Computed values

Compound & Space group & Method & Lowest optical phonon at Γ (negative if imaginary) by r2SCAN+U [cm⁻¹] & Highest phonon at Γ without the LO shift by r2SCAN+U [cm⁻¹] & Lowest phonon among the waves that double the cell (negative if imaginary) by r2SCAN+U [cm⁻¹] & Most imaginary phonon (negative, or 0 if there is none) by r2SCAN+U [cm⁻¹] & Top of the phonon spectrum by r2SCAN+U [cm⁻¹] & Mean phonon frequency by r2SCAN+U [cm⁻¹] \\
\hline
Na4CuO3 & Cc & harmonic phonons (r2SCAN+U, with PBEsol+U's Born charges) & 39 & 559 & 27 & 0 & 590 & 258 \\